Calculated properties

formula, space group, case, method, tin isomer shift referenced to SnO2 or CaSnO3 [mm/s], quadrupolar splitting for Sn [mm/s], zz component of the Sn electric-field-gradient tensor in its principal axis system [×10²¹ V/m²], Sn-site field-gradient asymmetry parameter
tetragonal La5GaSn2, I4/mcm, tin-119 Mössbauer spectra, r²SCAN, 1.86, -0.82, 8.80, 0.87
monoclinic Ca2PtSn, P21/m, tin-119 Mössbauer spectra, r²SCAN, 1.82, -0.40, 4.83, 0.20
rhombohedral La2Rh6SnB, R-3m, tin-119 Mössbauer spectra, r²SCAN, 1.61, 1.48, -17.9, 0.00
PdSnAs, P21/c, 119Sn Mössbauer spectrum, r²SCAN, 2.22, 1.02, 10.7, 0.98
tetragonal Ba2Zn4In3Sn, P-4m2, tin-119 Mössbauer spectra, r²SCAN, 2.18, 1.19, -14.4, 0.00